Calculated properties

Mg1 O4 Te1 (space group P2/c, no. 13), point defect C_{O}, Wyckoff position 4g (0.28, 0.4, 0.07) by r2SCAN with HSE06 band edges → unpaired electron number in the q = +2 state 0.00, unpaired electron number in the q = +1 state 1, unpaired electron number in the q = 0 state 0.00, unpaired electron number in the q = -2 state 0.00
Pd2 Sn1 Zr1 (space group P63/mmc, no. 194) by r²SCAN → interband imaginary permittivity ε″ at 3 eV 18, interband imaginary permittivity ε″ at 5 eV 8.0
Au1 Ga1 Mg2 (space group Fm-3m, no. 225) by r²SCAN → partial DOS of Au 5d states at EF per eV and Au atom 0.070, partial DOS of Ga 4s states at EF per eV and Ga atom 0.082, partial DOS of Ga 4p states at EF per eV and Ga atom 0.59
Br6 Li2 U1 (space group P-31c, no. 163) by r2SCAN+rVV10 → main component Vzz of the EFG tensor at Br 5.28 ×10²¹ V/m², EFG asymmetry (Br) 0.24, magnitude of the Br quadrupole coupling constant 39.4 MHz, position of the highest-frequency peak in the bromine NQR spectrum 19.9 MHz